{"formula": "Pt5Cd", "sg": "Cmmm", "xc": "r²SCAN", "volume [Å³ per atom]": 16}